Computed values

monoclinic PuNp2Na3Se6 [C2/m] was studied in r2SCAN+rVV10, where its effective valence band density of states (300 K) equals 1.1e+20 per cm³, its spacing between the uppermost valence band and the next one of like spin equals 0.00 eV and its E_VBM − E_VBM(opposite spin) equals 1.63 eV.
trigonal TaZrTe4 [P-3m1] was studied in r2SCAN+rVV10, where its Zr 4d partial density of states at the Fermi level per eV per Zr atom equals 0.69, its Ta 5d partial density of states at the Fermi level per eV per Ta atom equals 1.76, its Te 5s partial density of states at the Fermi level per eV per Te atom equals 0.014 and its Te 5p partial density of states at the Fermi level per eV per Te atom equals 0.20.
Within r2SCAN, tetragonal Hf3Te [I-4] is found to have a density of states at the Fermi level with spin-orbit coupling of 0.59 per eV per atom.
A neutral Sr vacancy defect (VSr) (3-fold site) in rhombohedral Sr4N2HBr [R-3m] (supercell size: 32 atoms) was studied in BLYP+D3, where its computed largest energy gap near the Fermi level equals 1.884 eV and its computed HOMO-LUMO gap equals 0.000 eV.
rhombohedral SnAc3K3S8 [R-3m] was studied in r2SCAN+rVV10, where its E_hull equals 92 meV per atom, its energy of cohesion equals 4.62 eV atom⁻¹, its D_calc equals 4.16 g/cc and its formation energy with SOC equals -1.797 eV atom⁻¹.
triclinic MnCa4N4 [P-1] was studied in r2SCAN, where its E_hull equals 73 meV per atom, its energy of cohesion equals 4.37 eV atom⁻¹ and its D_calc equals 3.36 g/cc.
the cubic InAs (100)/cubic AlSb (100) interface, coincidence cell 2 was studied in r2SCAN+rVV10, where its minimum distance across the interface equals 2.50 Å.
Ag5GaSn [C2/c] was studied in r2SCAN, where its formation energy from the elements equals 0.0 eV atom⁻¹.
Holes in monoclinic hexaindium heptasulfide [P21/m] was studied in HSE06 with spin–orbit coupling, where its thermoelectric power (TEP) at room temperature with doping of 1e+18 per cubic centimetre equals 399 uV/K, its thermoelectric power (TEP) at room temperature with doping of 1e+19 per cubic centimetre equals 209 uV/K and its thermoelectric power (TEP) at room temperature with doping of 1e+20 per cubic centimetre equals 71 uV/K.
Within r2SCAN, SrLaPd2Ge4 [Amm2] is found to have an absorption cross section per particle volume (C_abs/V) for a small sphere immersed in water, 400 to 700 nm of 20 μm²/μm³ and an absorption cross section per particle volume (C_abs/V) for a small sphere immersed in water, 700 to 1350 nm of 7.9 μm²/μm³.
Within r2SCANh, hexagonal LaCsO2 [P63/mmc] is found to have a computed band gap of 4.1 eV.
cubic SnPtZr6 [Pm-3] was studied in PET-OMAD-S (machine-learned potential), where its polycrystalline longitudinal elastic wave velocity vl equals 4.466 km/s, its vt (polycrystal) equals 2.276 km/s and its θD from the mean sound velocity equals 278.0 K.
Within PBEsol, tetragonal Ir2Mo5Ta [P-4m2] is found to have a lowest q = 0 optical phonon frequency ν_opt (minus sign if imaginary) of 89.31 cm^-1.
Within PET-OMAD-S (machine-learned potential), InB3Sb2As2 [R3m] is found to have a lowest q = 0 optical phonon frequency ν_opt (minus sign if imaginary) of 43.73 cm^-1.
Within r2SCAN, orthorhombic MgLaB [Cmcm] is found to have a mean atomic volume of 22 Å^3/atom.
amorphous B69H21N10 at 1.824 g/cm³ was studied in r2SCAN+rVV10 (remark: a learned potential made the glass; the alloy has partly unmixed), where its ⟨Z*⟩ of B equals 0.38 e, its ⟨Z*⟩ of H equals -0.14 e and its ⟨Z*⟩ of N equals -2.20 e.